hybrid DFT (HSE06) gives CuAuNi2 (space group No. 99) (remark: doubtful: the run may have ended in a false, metastable or unconverged electronic or spin state; another spin order may be lower) a net moment of 1.73 μB/formula unit.

DFT (r2SCAN) predicts that CuPd12Cr3 (space group No. 123) has a net moment of 0.00 μB/formula unit.

r2SCAN0 predicts that CsBF4 (space group No. 216) has a net moment of 0.00 μB/formula unit.

r2SCAN+rVV10 gives GaCdLiO3 (space group No. 166) a net moment of 0.00 μB/formula unit.

rVV10 predicts that spinel Cr2FeS4 (space group No. 227) has a net moment of 2.00 μB/formula unit.

r2SCAN+rVV10 predicts that KNaTl2Te4 (space group P4/mcc) has a net moment of 0.00 μB/formula unit.

DFT (r2SCAN) predicts that Ga2ZnZr (space group No. 123) has a net moment of 0.00 μB/formula unit.

r2SCAN+rVV10 predicts that Li2Si4O9 (space group P-1) has a net moment of 0.00 μB/formula unit.

DFT-PBEsol gives L12 Fe3Pd a net moment of 8.42 μB/formula unit.

revPBE predicts that Fe3Co (space group No. 123) has a net moment of 9.31 μB/formula unit.

DFT (r2SCAN) gives Ir2CrW (space group No. 139) a net moment of 0.00 μB/formula unit.

DFT (r2SCAN) predicts that Pt2Mg3Ba (space group No. 12) has a net moment of 0.00 μB/formula unit.

DFT (r2SCAN) gives Cs3BP2 (space group No. 15) a net moment of 0.00 μB/formula unit.

DFT (r2SCAN) gives Ti9AlMg2N12 (space group No. 160) a net moment of 0.00 μB/formula unit.

DFT-PBEsol gives TaHfSi2AsSe (space group No. 99) a net moment of 0.00 μB/formula unit.

r2SCAN+U gives Li2V(PO4)F2 (space group P-1) (remark: the magnetic order is undecided) a net moment of 2.0 μB/formula unit.